First-principles data

We ran DFT (LDA) on intermetallic Ag3Bi in P-6m2, #187 and found that its unit cell volume (4 atoms) is 78.54 Å³ and its volume per atom is 19.64 Å³. We ran MACE-MPA-0 (machine-learned potential) on InAlN2 in P-6m2 and found that its unit cell volume is 51.95 Å³ and its number of formula units Z is 1. When ZrGeSi in Cmcm, #63 is calculated with DFT-r2SCAN, the unit cell volume (12 atoms) is 210.2 Å³. We ran DFT-r2SCAN on the silver indium antimonide AgIn2Sb in P4/mmm, #123 and found that its unit cell volume is 104.9 Å³ and its number of atoms in the cell is 4. We ran DFT-HSE06 on the cesium lead bromide CsPbBr3 in I4/mcm, #140 and found that its unit cell volume is 825.4 Å³ and its number of atoms in the cell is 20. We ran DFT (LDA) on KNaZnCdBiSb in P3m1, #156 and found that its unit cell volume (6 atoms) is 164.0 Å³. We ran DFT-r2SCAN on NbMoAuAl5 in Pmm2 and found that its unit cell volume (Z = 1) is 124.6 Å³. We ran DFT-r2SCAN on Heusler LiIrGa2 and found that its unit cell volume (16 atoms) is 219.0 Å³ and its volume per atom is 13.69 Å³. We ran DFT (LDA) on intermetallic MgCd3 in I4/mmm, #139 and found that its unit cell volume is 158.9 Å³ and its number of formula units Z is 2. When the calcium strontium tin selenide CaSrSn2Se6 in Fm-3m, #225 is calculated with DFT-PBEsol, the unit cell volume is 1144 Å³ and the number of atoms in the cell is 40. We ran DFT-PBE on Zr6HfGeO16 in C2 and found that its unit cell volume (Z = 2) is 547.3 Å³ and its volume per atom is 11.40 Å³. We ran LDA+U on the zinc chromium fluoride ZnCrF6 in R-3, #148 and found that its unit cell volume (hexagonal axes) is 265.4 Å³ and its number of atoms in the cell is 24. We ran vdW-DF-cx on Ga3SbTe6 in R3m, #160 and found that its unit cell volume (hexagonal axes, Z = 3) is 857.5 Å³ and its volume per atom is 28.58 Å³. When alpha-B2O3 is calculated with DFT-r2SCAN, the unit cell volume (Z = 3) is 137.1 Å³. When RuGe in P6/mmm is calculated with DFT-r2SCAN, the unit cell volume (Z = 3) is 99.30 Å³. We ran DFT-r2SCAN on Rb2Zn2ThSe3S2 in Cmcm, #63 and found that its unit cell volume (40 atoms) is 1169 Å³. We ran DFT-PBE on intermetallic Er3Mn4Al4 in Immm, #71 and found that its unit cell volume is 401.5 Å³ and its number of formula units Z is 2. When the silver aluminum telluride AgAlTe2 in Pmn2_1, #31 is calculated with PET-OMat-S (machine-learned potential), the unit cell volume is 255.1 Å³ and the number of formula units Z is 2. We ran DFT-r2SCAN on NaCd2InSe3S in Cm, #8 and found that its unit cell volume (16 atoms) is 458.6 Å³ and its volume per atom is 28.66 Å³. When the sodium copper oxide Na3Cu3O4 in C2/m, #12 is calculated with r2SCAN+U, the unit cell volume is 242.0 Å³, the number of formula units Z is 2 and the volume per atom is 12.10 Å³. When the zirconium palladium arsenide Zr3Pd4As4 in I-42m, #121 is calculated with r2SCAN+SOC, the unit cell volume (Z = 2) is 446.0 Å³. When intermetallic Hf2Ni2Sn in Cmmm, #65 is calculated with PET-OMat-S (machine-learned potential), the unit cell volume is 174.5 Å³ and the number of atoms in the cell is 10. When the actinium cadmium arsenide Ac2CdAs4 in P2_1, #4 is calculated with DFT-r2SCAN, the unit cell volume is 391.3 Å³ and the number of formula units Z is 2. When the silver gold aluminum oxide AgAuAl2O4 in P-6m2, #187 is calculated with DFT-r2SCAN, the unit cell volume is 88.52 Å³ and the number of formula units Z is 1.